DFT results

## Lu2BiO2 (space group I4/mmm)
DFT-r2SCAN results
density of states at the Fermi energy: 0.11 per eV per atom

## orthorhombic ScGe(010)/orthorhombic SrNb$_6$O$_{16}$(010)
r²SCAN+rVV10 results
remark: this method failed a lab check: work of separation
work of separation per unit area: 2.27 J/m²

## Ge$_{0.05}$As$_{0.36}$Se$_{0.59}$ glass
r²SCAN+rVV10 results
remark: a learned potential made the glass
electronic contribution to the dielectric constant: 7.72
static dielectric constant: 10.1

## orthorhombic SrCaGa intermetallic (space group #62)
DFT-r2SCAN results
magnetic moment at the Sr site: 0.07 μ_B
magnetic moment at the Ca site: 0.09 μ_B
magnetic moment at the Ga site: 0.34 μ_B

## RaHfO3 (space group Pm-3m), neutral Ra vacancy, 35-atom cell, from the pure elements
DFT-r2SCAN results
ΔE$_f$: 9.36 eV

## brownmillerite Sr2In2O5 (space group Ima2)
DFT-r2SCAN results
K$_0$: 110 GPa

## orthorhombic Mg$_2$Si (magnesium silicide) (space group #62)
DFT-r2SCAN results
interband imaginary permittivity ε″ at 3 eV: 33
interband imaginary permittivity ε″ at 5 eV: 4.8

## tetragonal Cs$_2$CaCdP$_2$ (cesium calcium cadmium phosphide) (space group #115)
PET-OMAD-S (machine-learned potential) results
K$_0$: 24 GPa

## rhombohedral FeCo$_5$Pd intermetallic (space group #160), uniaxially strained by -2.4% along [11$\bar{2}$0], zero transverse strain
DFT-r2SCAN results
average DOS within approximately ±0.2 eV of the Fermi level: 0.798 states/eV per atom
spin polarization near the Fermi level: -65.97 %
maximum spin magnetic moment on a single atom: 2.792 μ_B

## rhombohedral Bi2Te3 (space group R-3m)
r²SCAN+rVV10 results
mean linear thermal expansivity at 100 K: 12.0 ppm/°C
mean linear thermal expansivity at 200 K: 13.1 ppm/°C
mean linear thermal expansivity at 300 K: 13.3 ppm/°C
mean linear thermal expansivity at 400 K: 13.4 ppm/°C
mean linear thermal expansivity at 500 K: 13.4 ppm/°C
mean linear thermal expansivity at 700 K: 13.4 ppm/°C
measured: linear thermal expansion coefficient 16 10⁻⁶/K (tetradymite, 300 K)

## monoclinic Rb$_6$I$_5$Br (space group #12)
DFT-HSE06 results
theoretical E$_g$ (direct): 4.93 eV
theoretical band gap including spin-orbit coupling: 4.60 eV
theoretical lowest direct bandgap including spin-orbit interaction: 4.60 eV

## monoclinic Mg$_4$MnO$_5$ (magnesium manganese oxide) (space group #12), (201)-oriented surface, terminated by half a layer of O over Mg and O
r²SCAN+U results
E$_{CBM}$ − E$_{SS}$ (lowest unoccupied surface state): 1.22 eV
mean tensile surface stress (τ$_{11}$ + τ$_{22}$)/2: 1.9 N/m

## SrNiIn3 (space group I4mm)
DFT-r2SCAN results
shortest Ni–In bond length: 2.51 Å
shortest Sr–In bond length: 3.43 Å

## monoclinic YNbO$_4$(010)/cubic C(110) heterostructure
r²SCAN+rVV10 with HSE06 band edges results
valence band offset (film relative to the substrate): -2.42 eV
conduction band offset (film relative to the substrate): -2.54 eV

## RuOF (space group P42/m)
DFT-r2SCAN results
heat capacity per unit mass at constant volume and 298 K: 0.422 kJ/(kg K)

## Ba5SnTe6 (space group C2/m)
r²SCAN+rVV10 results
number of electrons in occupied 5p states per Ba atom: 6.0
occupied Ba 5p band centre relative to the VBM: -12.60 eV
number of electrons in occupied 5s states per Sn atom: 2.0
occupied Sn 5s band centre relative to the VBM: -5.22 eV
number of electrons in occupied 5p states per Sn atom: 1.8
number of electrons in occupied 5s states per Te atom: 1.8

## La2HfO5 (space group Pnma)
DFT-r2SCAN results
κ$_L$ along the highest-κ direction at 300 K (r2SCAN, BTE): 8.69 W/(m·K)

## tetragonal ordered LaNi$_2$Ga$_{1.5}$Al$_{0.5}$ (space group #115)
DFT-r2SCAN results
volumetric mass density: 7.16 g/cm3

## triclinic Rb$_2$UO$_2$Cl$_4$·2H$_2$O (space group #2), mobile holes (h⁺)
r²SCAN+SOC results
remark: The holes are so heavy that they may hop rather than move in bands, which the calculation assumes
highest power factor normalised by the relaxation time at 300 K: 6.3 ×10¹⁰ W/(m K² s)
highest power factor normalised by the relaxation time at 600 K: 6.5 ×10¹⁰ W/(m K² s)
highest power factor normalised by the relaxation time at 900 K: 5.9 ×10¹⁰ W/(m K² s)

## orthorhombic MgSiP$_2$ (space group #33)
DFT-r2SCAN results
effective mass of electrons: 0.60 m_e

## tetragonal CHN (space group I4mm), at 1.5 GPa
rVV10 results
remark: without LO-TO splitting
highest Γ-point phonon frequency: 3131 1/cm

## monoclinic CHKN$_4$O (space group #14)
r²SCAN+rVV10 results
m$_e$* at 3° from a: 1.8 m_e
m$_e$* along b: 9.8 m_e
electron effective mass m$_e$* at 3° from the (001) normal: 20 m_e

## monoclinic NbB$_5$O$_{10}$ (space group #14)
DFT-r2SCAN results
ΔH$_f$: -2.53 eV atom⁻¹

## Mg2Ga2Se5 (space group P-3m1)
r²SCAN+rVV10 results
electron DOS mass m$_{de}$: 0.16 m_e
effective density of states in the conduction band at 300 K: 1.6e+18 cm⁻³
energy of the next conduction band above the lowest one: 0.56 eV
m$_h$: 1.8 m_e
density-of-states mass m$_d$* for holes: 4.4 m_e
effective density of states at the valence band edge at 300 K: 2.4e+20 cm⁻³